Pb<sub>6</sub>Se<sub>5</sub> (C2/m), holes by r²SCAN with spin–orbit coupling (remark: The undoped crystal's own electrons and holes change the coefficient by 10 μV/K or more up to 10²⁰ per cm³ at 300 K, up to 10²¹ at 600 K and up to 10²¹ at 900 K, and the second set's often at heavier doping and lower temperature too. Those values, of which some even have their sign reversed, hang on the overlap, and on giving electrons and holes the same relaxation time. r2SCAN can close a real gap. HSE06 gives these bands no gap) => (S²σ/τ)_max at T = 300 K 5.3 ×10¹⁰ W/(m K² s), (S²σ/τ)_max at T = 600 K 9.9 ×10¹⁰ W/(m K² s), (S²σ/τ)_max at T = 900 K 7.0 ×10¹⁰ W/(m K² s)
YScO3 (Ibca), holes by r²SCAN with spin–orbit coupling => (S²σ/τ)_max at T = 300 K 11 ×10¹⁰ W/(m K² s), (S²σ/τ)_max at T = 600 K 14 ×10¹⁰ W/(m K² s), (S²σ/τ)_max at T = 900 K 16 ×10¹⁰ W/(m K² s)
PbBi<sub>4</sub>Te<sub>7</sub> (P-3m1), holes by r²SCAN with spin–orbit coupling (remark: The undoped crystal's own electrons and holes change the coefficient by 10 μV/K or more up to 10¹⁹ per cm³ at 300 K, up to 10²⁰ at 600 K and up to 10²⁰ at 900 K, and the second set's often at heavier doping and lower temperature too. Those values hang on the gap, and on giving electrons and holes the same relaxation time. r2SCAN usually makes a gap too narrow. HSE06 gives these bands a gap of 0.07 eV) => (S²σ/τ)_max at T = 300 K 13 ×10¹⁰ W/(m K² s)
marcasite-type ruthenium diantimonide (Pnnm), electrons in the conduction band by r²SCAN with spin–orbit coupling (remark: The undoped crystal's own electrons and holes change the coefficient by 10 μV/K or more up to 10¹⁹ per cm³ at 300 K, up to 10²⁰ at 600 K and up to 10²⁰ at 900 K, and the second set's often at heavier doping and lower temperature too. Those values, of which some even have their sign reversed, hang on the gap, and on giving electrons and holes the same relaxation time. HSE06 gives these bands a gap of 0.52 eV) => (S²σ/τ)_max at T = 300 K 8.8 ×10¹⁰ W/(m K² s), (S²σ/τ)_max at T = 600 K 25 ×10¹⁰ W/(m K² s), (S²σ/τ)_max at T = 900 K 49 ×10¹⁰ W/(m K² s)
Y3NTe3 (P21/c), holes by r²SCAN with spin–orbit coupling => (S²σ/τ)_max at T = 300 K 2.7 ×10¹⁰ W/(m K² s), (S²σ/τ)_max at T = 600 K 7.1 ×10¹⁰ W/(m K² s), (S²σ/τ)_max at T = 900 K 12 ×10¹⁰ W/(m K² s)
KAuS (Cmcm), electrons in the conduction band by r²SCAN with spin–orbit coupling => (S²σ/τ)_max at T = 300 K 4.6 ×10¹⁰ W/(m K² s), (S²σ/τ)_max at T = 600 K 17 ×10¹⁰ W/(m K² s), (S²σ/τ)_max at T = 900 K 38 ×10¹⁰ W/(m K² s)
Ag2HgSnTeSe3 (Cm), holes by r²SCAN with spin–orbit coupling (remark: The undoped crystal's own electrons and holes change the coefficient by 10 μV/K or more up to 10¹⁹ per cm³ at 300 K, up to 10²⁰ at 600 K and up to 10²⁰ at 900 K, and the second set's often at heavier doping and lower temperature too. Those values, of which some even have their sign reversed, hang on the gap, and on giving electrons and holes the same relaxation time. r2SCAN can close a real gap. HSE06 gives these bands a gap of 0.23 eV) => peak τ-scaled power factor σS²/τ at 300 K under the constraint abs(S) ≥ 100 μV K⁻¹ 6.3 ×10¹⁰ W/(m K² s), peak τ-scaled power factor σS²/τ at 600 K under the constraint abs(S) ≥ 100 μV K⁻¹ 28 ×10¹⁰ W/(m K² s)
KAuSe2 (P4/mbm), holes by r²SCAN with spin–orbit coupling (remark: The undoped crystal's own electrons and holes change the coefficient by 10 μV/K or more up to 10¹⁹ per cm³ at 900 K, and the second set's often at heavier doping and lower temperature too. Those values, of which some even have their sign reversed, hang on the gap, and on giving electrons and holes the same relaxation time. r2SCAN usually makes a gap too narrow. HSE06 gives these bands a gap of 1.60 eV) => peak τ-scaled power factor σS²/τ at 300 K under the constraint abs(S) ≥ 100 μV K⁻¹ 7.2 ×10¹⁰ W/(m K² s)
Bi2Te3 (Fmm2), electrons by HSE06 with spin–orbit coupling => (S²σ/τ)_max at T = 300 K 4.9 ×10¹⁰ W/(m K² s), (S²σ/τ)_max at T = 600 K 8.8 ×10¹⁰ W/(m K² s), (S²σ/τ)_max at T = 900 K 12 ×10¹⁰ W/(m K² s)
AgInTe2 (I-42d), electrons by r²SCAN with spin–orbit coupling (remark: The undoped crystal's own electrons and holes change the coefficient by 10 μV/K or more up to 10¹⁸ per cm³ at 900 K, and the second set's often at heavier doping and lower temperature too. Those values hang on the gap, and on giving electrons and holes the same relaxation time. r2SCAN usually makes a gap too narrow. HSE06 gives these bands a gap of 0.79 eV) => peak τ-scaled power factor σS²/τ at 900 K under the constraint abs(S) ≥ 100 μV K⁻¹ 5.1 ×10¹⁰ W/(m K² s)
LaSc<sub>3</sub>S<sub>6</sub> (P2<sub>1</sub>/m), electrons in the conduction band by r²SCAN with spin–orbit coupling (remark: The undoped crystal's own electrons and holes change the coefficient by 10 μV/K or more up to 10¹⁸ per cm³ at 900 K, and the second set's often at heavier doping and lower temperature too. Those values hang on the gap, and on giving electrons and holes the same relaxation time. r2SCAN usually makes a gap too narrow. HSE06 gives these bands a gap of 1.45 eV) => (S²σ/τ)_max at T = 300 K 4.1 ×10¹⁰ W/(m K² s), (S²σ/τ)_max at T = 600 K 9.4 ×10¹⁰ W/(m K² s), (S²σ/τ)_max at T = 900 K 14 ×10¹⁰ W/(m K² s)
Cs<sub>4</sub>CaMg<sub>3</sub>F<sub>12</sub> (R-3m), holes by r²SCAN with spin–orbit coupling (remark: The holes are so heavy that they may hop rather than move in bands, which the calculation assumes) => (S²σ/τ)_max at T = 300 K 5.7 ×10¹⁰ W/(m K² s), (S²σ/τ)_max at T = 600 K 6.1 ×10¹⁰ W/(m K² s), (S²σ/τ)_max at T = 900 K 6.0 ×10¹⁰ W/(m K² s)
Ca<sub>3</sub>CoScO<sub>6</sub> (R-3c), holes by r²SCAN+U with spin–orbit coupling => (S²σ/τ)_max at T = 300 K 6.5 ×10¹⁰ W/(m K² s), (S²σ/τ)_max at T = 600 K 14 ×10¹⁰ W/(m K² s), (S²σ/τ)_max at T = 900 K 17 ×10¹⁰ W/(m K² s)
ordered Mg<sub>0.5</sub>Cd<sub>0.5</sub>Se (Cm), holes by HSE06 with spin–orbit coupling => (S²σ/τ)_max at T = 300 K 7.0 ×10¹⁰ W/(m K² s), (S²σ/τ)_max at T = 600 K 19 ×10¹⁰ W/(m K² s), (S²σ/τ)_max at T = 900 K 32 ×10¹⁰ W/(m K² s)
Th<sub>2</sub>B<sub>2</sub>C<sub>3</sub> (Pnnm), electrons in the conduction band by r²SCAN with spin–orbit coupling (remark: The undoped crystal's own electrons and holes change the coefficient by 10 μV/K or more up to 10²¹ per cm³ at 300 K, up to 10²¹ at 600 K and up to 10²¹ at 900 K, and the second set's often at heavier doping and lower temperature too. Those values hang on the overlap, and on giving electrons and holes the same relaxation time. r2SCAN can close a real gap. HSE06 gives these bands no gap) => (S²σ/τ)_max at T = 300 K 5.8 ×10¹⁰ W/(m K² s), (S²σ/τ)_max at T = 600 K 16 ×10¹⁰ W/(m K² s), (S²σ/τ)_max at T = 900 K 25 ×10¹⁰ W/(m K² s)
Ba<sub>2</sub>BiSbO<sub>6</sub> (Fm-3m), holes by r²SCAN with spin–orbit coupling => (S²σ/τ)_max at T = 300 K 27 ×10¹⁰ W/(m K² s), (S²σ/τ)_max at T = 600 K 54 ×10¹⁰ W/(m K² s), (S²σ/τ)_max at T = 900 K 74 ×10¹⁰ W/(m K² s)
LiN<sub>3</sub>·H<sub>2</sub>O (P6<sub>3</sub>/mcm), holes by HSE06 with spin–orbit coupling => (S²σ/τ)_max at T = 300 K 5.8 ×10¹⁰ W/(m K² s), (S²σ/τ)_max at T = 600 K 11 ×10¹⁰ W/(m K² s), (S²σ/τ)_max at T = 900 K 15 ×10¹⁰ W/(m K² s)
Cu<sub>2</sub>ZnSiTe<sub>2</sub>Se<sub>2</sub> (C2), electrons in the conduction band by r²SCAN with spin–orbit coupling (remark: The undoped crystal's own electrons and holes change the coefficient by 10 μV/K or more up to 10¹⁸ per cm³ at 900 K, and the second set's often at heavier doping and lower temperature too. Those values hang on the gap, and on giving electrons and holes the same relaxation time. r2SCAN usually makes a gap too narrow. HSE06 gives these bands a gap of 1.24 eV) => peak τ-scaled power factor σS²/τ at 300 K under the constraint abs(S) ≥ 100 μV K⁻¹ 4.9 ×10¹⁰ W/(m K² s)
Ba3Ir2H12 (P-3m1), electrons by r²SCAN with spin–orbit coupling => (S²σ/τ)_max at T = 300 K 21 ×10¹⁰ W/(m K² s), (S²σ/τ)_max at T = 600 K 36 ×10¹⁰ W/(m K² s), (S²σ/τ)_max at T = 900 K 41 ×10¹⁰ W/(m K² s)
CaLa<sub>2</sub>O<sub>4</sub> (Pnma), electrons in the conduction band by r²SCAN with spin–orbit coupling => (S²σ/τ)_max at T = 600 K 12 ×10¹⁰ W/(m K² s), (S²σ/τ)_max at T = 900 K 17 ×10¹⁰ W/(m K² s)
SrCaSn<sub>2</sub>Te<sub>4</sub> (P2/m), electrons in the conduction band by HSE06 with spin–orbit coupling => (S²σ/τ)_max at T = 300 K 8.8 ×10¹⁰ W/(m K² s), (S²σ/τ)_max at T = 600 K 27 ×10¹⁰ W/(m K² s), (S²σ/τ)_max at T = 900 K 53 ×10¹⁰ W/(m K² s)
LiMgAuSn (F-43m), electrons in the conduction band by HSE06 with spin–orbit coupling => (S²σ/τ)_max at T = 300 K 0.024 ×10¹⁰ W/(m K² s), (S²σ/τ)_max at T = 600 K 0.22 ×10¹⁰ W/(m K² s), (S²σ/τ)_max at T = 900 K 1.0 ×10¹⁰ W/(m K² s)
Au<sub>3</sub>SbS<sub>3</sub> (R3c), electrons in the conduction band by HSE06 with spin–orbit coupling => (S²σ/τ)_max at T = 300 K 12 ×10¹⁰ W/(m K² s), (S²σ/τ)_max at T = 600 K 29 ×10¹⁰ W/(m K² s), (S²σ/τ)_max at T = 900 K 41 ×10¹⁰ W/(m K² s)
PrCuSn (P6<sub>3</sub>/mmc), electrons in the conduction band by r²SCAN with spin–orbit coupling (remark: The undoped crystal's own electrons and holes change the coefficient by 10 μV/K or more up to 10²¹ per cm³ at 300 K, up to 10²¹ at 600 K and up to 10²¹ at 900 K, and the second set's often at heavier doping and lower temperature too. Those values hang on the overlap, and on giving electrons and holes the same relaxation time. r2SCAN can close a real gap. In the DFT code and without spin-orbit coupling, HSE06 gives these bands no gap) => (S²σ/τ)_max at T = 300 K 0.96 ×10¹⁰ W/(m K² s), (S²σ/τ)_max at T = 600 K 5.2 ×10¹⁰ W/(m K² s), (S²σ/τ)_max at T = 900 K 11 ×10¹⁰ W/(m K² s)
ordered Mg<sub>0.5</sub>Zn<sub>0.5</sub>Te (R3m), electrons in the conduction band by r²SCAN with spin–orbit coupling => peak τ-scaled power factor σS²/τ at 600 K under the constraint abs(S) ≥ 100 μV K⁻¹ 4.4 ×10¹⁰ W/(m K² s), peak τ-scaled power factor σS²/τ at 900 K under the constraint abs(S) ≥ 100 μV K⁻¹ 10 ×10¹⁰ W/(m K² s)
olivine-type Mg<sub>2</sub>SiS<sub>4</sub>, holes by HSE06 with spin–orbit coupling => (S²σ/τ)_max at T = 300 K 4.0 ×10¹⁰ W/(m K² s), (S²σ/τ)_max at T = 600 K 12 ×10¹⁰ W/(m K² s), (S²σ/τ)_max at T = 900 K 20 ×10¹⁰ W/(m K² s)
r-BN (R3m), electrons by HSE06 with spin–orbit coupling => (S²σ/τ)_max at T = 300 K 17 ×10¹⁰ W/(m K² s), (S²σ/τ)_max at T = 600 K 50 ×10¹⁰ W/(m K² s), (S²σ/τ)_max at T = 900 K 96 ×10¹⁰ W/(m K² s)
AgScCr<sub>2</sub>O<sub>8</sub>·2H<sub>2</sub>O (P-1), holes by HSE06 with spin–orbit coupling (remark: The holes are so heavy that they may hop rather than move in bands, which the calculation assumes) => (S²σ/τ)_max at T = 300 K 3.9 ×10¹⁰ W/(m K² s), (S²σ/τ)_max at T = 600 K 2.7 ×10¹⁰ W/(m K² s), (S²σ/τ)_max at T = 900 K 2.0 ×10¹⁰ W/(m K² s)
CaAu<sub>2</sub>F<sub>8</sub> (I422), holes by HSE06 with spin–orbit coupling => (S²σ/τ)_max at T = 300 K 20 ×10¹⁰ W/(m K² s), (S²σ/τ)_max at T = 600 K 30 ×10¹⁰ W/(m K² s), (S²σ/τ)_max at T = 900 K 32 ×10¹⁰ W/(m K² s)
CoAuSe<sub>2</sub> (R-3m), electrons in the conduction band by HSE06 with spin–orbit coupling => (S²σ/τ)_max at T = 300 K 19 ×10¹⁰ W/(m K² s), (S²σ/τ)_max at T = 600 K 65 ×10¹⁰ W/(m K² s), (S²σ/τ)_max at T = 900 K 120 ×10¹⁰ W/(m K² s)
Bi<sub>7</sub>Ta<sub>3</sub>O<sub>18</sub> (P1), electrons in the conduction band by r²SCAN with spin–orbit coupling => (S²σ/τ)_max at T = 300 K 3.9 ×10¹⁰ W/(m K² s), (S²σ/τ)_max at T = 600 K 5.7 ×10¹⁰ W/(m K² s), (S²σ/τ)_max at T = 900 K 5.8 ×10¹⁰ W/(m K² s)
La<sub>2</sub>Bi<sub>2</sub>Ti<sub>3</sub>O<sub>12</sub> (I4/mmm), holes by r²SCAN with spin–orbit coupling => (S²σ/τ)_max at T = 300 K 24 ×10¹⁰ W/(m K² s), (S²σ/τ)_max at T = 600 K 46 ×10¹⁰ W/(m K² s), (S²σ/τ)_max at T = 900 K 55 ×10¹⁰ W/(m K² s)